With r2SCAN+rVV10, we obtain for C<sub>16</sub>H<sub>12</sub>MnN<sub>2</sub>O<sub>4</sub> (space group P-1) a hydrostatic pressure coefficient of the energy gap of -152 meV/GPa, a calculated hydrostatic deformation potential of the gap (dE_g/dlnV) of 3.06 eV, a calculated change in the smallest direct energy gap per unit volumetric strain of 3.02 eV, a logarithmic volume derivative of the magnetic moment of -0.02 and a bulk modulus B of 20.1 GPa.

With r2SCAN + SOC, we obtain for Cs4AgAuBr2 (space group I4/mmm) a magnitude of the valence-band spin splitting of 0.00 meV, a valence-band spin-splitting constant of 0.00 eV Å, a conduction band spin-splitting energy of 0.00 meV and a spin-splitting parameter α of the conduction band of 0.00 eV Å.

Calculations on Zr<sub>2</sub>PdMn<sub>3</sub>Al<sub>2</sub> (space group P3m1) with HSEsol yield a calculated bandgap energy of 0.0 eV.

Calculations on K2AuGa (space group R3m) with r2SCAN+rVV10 yield a formation energy per atom of -0.2 eV per atom.

Calculations on BaSr<sub>2</sub>F<sub>8</sub> (space group Immm) with hybrid DFT (HSE06) yield a calculated band gap in one spin channel of 10.01 eV.

Calculations on Sn<sub>3</sub>AsTeSe (space group P2<sub>1</sub>/m) with r2SCAN+rVV10 yield a DOS-weighted average of E − E<sub>F</sub> over occupied Se 4p states of -3.51 eV.

Calculations on Sc<sub>6</sub>NiCu<sub>5</sub> (space group Cmmm) with DFT (r2SCAN) yield a hyperbolic bandwidth of 0.00 eV and an average interband ε₂ between 800 and 2500 nm of 20.

Calculations on Na<sub>2</sub>PO<sub>2</sub>N (space group Cmc2<sub>1</sub>) with hybrid DFT (HSE06) yield a calculated bandgap energy of 5.3 eV.

Calculations on cubic GeTe (temperature: 400) with PET-MAD, by classical dynamics yield a mean linear thermal expansion coefficient from 300 to 400 K by molecular dynamics with a universal interatomic potential of 8.4 ×10⁻⁶ K⁻¹.

With evGW0@r2SCAN, we obtain for gamma-InSe (space group R3m) (-1.2% biaxial strain parallel to (10-10)) a calculated bandgap energy of 1.4 eV. Experimentally, unstrained InSe (rhombohedral, R3m) has a band gap of 1.32 eV (indirect).

Calculations on Fe<sub>4</sub>CoAl<sub>5</sub> (space group P4/mmm) with DFT-PBEsol yield a formation energy per atom of -0.4 eV per atom.

With vdW-DF3-opt1, we obtain for 15R-ZnS (+2.4% strain applied along the [11-20] axis) a calculated lowest direct bandgap of 1.905 eV. Measurements on unstrained ZnS (zincblende, F-43m) find a band gap of 3.54 eV (300 K, direct).

Calculations on the 99Ru Mössbauer spectrum of LiRuO<sub>4</sub> (space group Cmcm) with DFT (r2SCAN) yield a Ru Mössbauer isomer shift with respect to ruthenium metal of 0.75 mm/s, a Ru quadrupole coupling constant of 0.09 mm/s, a V<sub>zz</sub> at the Ru nucleus of 1.15 ×10²¹ V/m² and a Ru quadrupolar asymmetry parameter η<sub>Q</sub> of 1.

With DFT (r2SCAN), we obtain for Er<sub>2</sub>Ni<sub>2</sub>In (space group P4/mbm) a plasma frequency of 3.93 eV, a Fermi-surface rms average of v<sub>F</sub> of 4.53 ×10⁵ m/s, a ρ<sub>0</sub> × λ of 15.8 ×10⁻¹⁶ Ω m², a smallest intraband plasma frequency of 3.59 eV, a maximum Drude plasma frequency of 4.53 eV and a resistivity scaling figure of merit ρλ for the best axis of 12.7 ×10⁻¹⁶ Ω m².

Calculations on the 119Sn Mössbauer spectrum of SrAgGa<sub>2</sub>Sn (space group Imm2) with DFT (r2SCAN) yield a Sn isomer shift relative to CaSnO<sub>3</sub> or SnO<sub>2</sub> of 1.91 mm/s, a Mössbauer quadrupole splitting of tin of 0.51 mm/s, a V<sub>zz</sub> at the Sn nucleus of -6.16 ×10²¹ V/m² and a Sn quadrupolar asymmetry parameter η<sub>Q</sub> of 0.07.

With r2SCAN+rVV10, we obtain for Cs<sub>3</sub>C<sub>8</sub> (space group P-6m2) a formation energy per atom of -0.1 eV per atom.